Calculated properties

Mg2Pt2Ga (space group C2/c) by r²SCAN → volume of the conventional unit cell 349.4 Å³, number of formula units Z 4
rocksalt cesium chloride (space group Fm-3m) by GGA-PBE → volume of the conventional unit cell (Z = 4) 359.8 Å³
hcp Hf (space group P63/mmc) by GGA-PBEsol → volume of the conventional unit cell 43.08 Å³, number of atoms in the cell 2, volume per atom 21.54 Å³
Sc3C2F (space group P-3m1) by SevenNet-0 (machine-learned potential) → volume of the conventional unit cell (Z = 1) 78.45 Å³
Ag2HfSeO6 (space group Fm-3m) by PET-OMat-S+D3(BJ) (machine-learned potential) → volume of the conventional unit cell (Z = 4) 463.3 Å³
SnMgO2 (space group P2_1/m) by MACE-MPA-0 (machine-learned potential) → volume of the conventional unit cell (8 atoms) 132.7 Å³, volume per atom 16.59 Å³
Sc3InGa2N6 (space group Amm2) by GGA-PBEsol → volume of the conventional unit cell (Z = 2) 262.6 Å³
Ba5SrAu3 (space group P2/m) by r²SCAN → volume of the conventional unit cell (18 atoms) 864.0 Å³, volume per atom 48.00 Å³
NiTe (nickel(II) telluride) (space group Cmcm) by SevenNet-l3i5 (machine-learned potential) → volume of the conventional unit cell (8 atoms) 147.9 Å³, volume per atom 18.49 Å³
Ga4InN5 (space group Immm) by HSE → volume of the conventional unit cell 200.0 Å³, number of formula units Z 2, volume per atom 9.999 Å³
CaAs2O6 (space group C2/c) by r²SCAN → volume of the conventional unit cell 431.3 Å³, number of formula units Z 4, volume per atom 11.98 Å³
spinel ZnV2O4 by r²SCAN → volume of the conventional unit cell (Z = 8) 583.5 Å³, volume per atom 10.42 Å³
Sc2ZrCo3 (space group P4/mmm) by SevenNet-0 (machine-learned potential) → volume of the conventional unit cell 93.60 Å³, number of formula units Z 1
FeB-type lanthanum monosilicide by revPBE → volume of the conventional unit cell (Z = 4) 208.8 Å³, volume per atom 26.10 Å³
CuP3 (space group I-42d) by HSE → volume of the conventional unit cell (16 atoms) 275.0 Å³
YTiTa2O8 (space group I-4) by HSE → volume of the conventional unit cell 271.6 Å³, number of formula units Z 2
C4H10N4O2 (space group P2_1/c) by HSE06+D3 → volume of the conventional unit cell (40 atoms) 318.3 Å³
Be2Cd4ZnHgSe8 (space group Cm) by GGA-PBE → volume of the conventional unit cell 820.9 Å³, number of formula units Z 2
EuCu2Sn2 (space group C2/m) by r²SCAN → volume of the conventional unit cell 215.3 Å³, number of atoms in the cell 10
V2NiCu (space group Pm) by r²SCAN → volume of the conventional unit cell 918.1 Å³, number of atoms in the cell 76
SrSnGeO5 (space group Pbam) by r²SCAN → volume of the conventional unit cell (32 atoms) 409.3 Å³
Na3Ca2TaO6 (space group Fddd) by r²SCAN → volume of the conventional unit cell 1218 Å³, number of formula units Z 8, volume per atom 12.69 Å³
HfTa4N4 (space group I4/m) by GGA-PBEsol → volume of the conventional unit cell (18 atoms) 207.8 Å³
beta-LiPb (space group Pm-3m) by GGA-PBE → volume of the conventional unit cell (Z = 1) 45.29 Å³